DFT results

Calculations on wurtzite InN (P63mc) with DFT-PBEsol yield a volume of the conventional unit cell of 62.10 Å³ and a number of formula units Z of 2.
Calculations on MnAl2Ge (Cmcm) with PET-OMat-S (machine-learned potential) yield a unit cell volume of 236.8 Å³, a number of formula units Z of 4 and a volume per atom of 14.80 Å³.
Calculations on Sn₄TiS₄Se₆ (P3m1, #156) with PET-OMat-S+D3(BJ) (machine-learned potential) yield a cell volume (Z = 1) of 354.6 Å³ and a volume per atom of 23.64 Å³.
Calculations on strontium hafnium zirconium oxide (Sr₂HfZrO₆) (P4/mmm, #123) with DFT-r2SCAN yield a conventional cell volume of 141.2 Å³, a number of atoms in the cell of 10 and a volume per atom of 14.12 Å³.
Calculations on Mg2ScWS3O3 (P1) with OFR2 yield a unit cell volume of 155.4 Å³ and a number of atoms in the cell of 10.
With DFT-r2SCAN, we obtain for Ba3Bi2O8 (R-3m) a cell volume V (hexagonal axes, 39 atoms) of 724.6 Å³.
With DFT-PBEsol, we obtain for CaMgAuIn (C2/m) a volume of the conventional unit cell (16 atoms) of 372.2 Å³.
Calculations on lanthanum antimonide (LaSb) (P6₃/mmc, #194) with PET-OMat-S (machine-learned potential) yield a cell volume of 145.8 Å³, a number of formula units Z of 2 and a volume per atom of 36.44 Å³.
With GFN1-xTB (tight binding), we obtain for C (Fd-3m) a unit cell volume of 44.53 Å³ and a number of atoms in the cell of 8.
Calculations on iron aluminum silicide (Fe₂AlSi) (P4/mmm, #123) with DFT (LDA) yield a unit cell volume of 41.90 Å³ and a number of atoms in the cell of 4.
With r2SCAN+D4, we obtain for magnesium mercury oxide (MgHg₃O₄) (P3m1, #156) a conventional cell volume of 125.5 Å³ and a number of formula units Z of 1.
Calculations on RbScO2 (R-3m) with DFT (LDA) yield a conventional cell volume (hexagonal axes) of 166.1 Å³ and a number of formula units Z of 3.
Calculations on Sn₄Se₃S₂ (Cm, #8) with DFT-PBEsol yield a cell volume of 460.1 Å³ and a number of formula units Z of 2.
With DFT-r2SCAN, we obtain for magnesium beryllium tin arsenide (MgBeSn₂As₄) (I4̄, #82) a cell volume of 397.3 Å³ and a number of atoms in the cell of 16.
Calculations on Ag₂Cu₄BiAsSe₈ (Amm2, #38) with DFT-HSE06 yield a volume of the conventional unit cell (Z = 2) of 771.8 Å³.
With DFT-PBEsol, we obtain for Rh (Fm3̄m, #225) a cell volume of 54.13 Å³ and a number of atoms in the cell of 4.
Calculations on Zr₂CS MAX phase with DFT-PBEsol yield a cell volume of 120.1 Å³, a number of formula units Z of 2 and a volume per atom of 15.02 Å³.
With DFT-PBEsol, we obtain for Co₅BSi₂ (I4/mcm, #140) a unit cell volume of 311.5 Å³, a number of formula units Z of 4 and a volume per atom of 9.735 Å³.
Calculations on CrTeI (P4₁2₁2, #92) with r2SCAN+rVV10 yield a cell volume V of 703.4 Å³ and a number of atoms in the cell of 24.
Calculations on Bi2GeTe4 (R-3m) with r2SCAN+rVV10 yield a cell volume V (hexagonal axes) of 682.3 Å³ and a number of formula units Z of 3.
Calculations on the W-In compound W₃In (P4/nmm, #129) with DFT-r2SCAN yield a unit-cell volume of 1475 Å³, a number of formula units Z of 20 and a volume per atom of 18.44 Å³.
With GFN1-xTB (tight binding), we obtain for B2NP (P-6m2) (remark: doubtful: it relaxed to a cell whose proportions differ from the given one's by over 8%) a unit cell volume of 46.92 Å³ and a number of atoms in the cell of 4.
With r2SCAN+rVV10, we obtain for TbSn3Bi5 (P3m1) a conventional cell volume (72 atoms) of 2469 Å³.
With PET-OMAD-S (machine-learned potential), we obtain for Mg₄PCl₅ (P6̄2m, #189) a cell volume of 241.4 Å³ and a number of formula units Z of 1.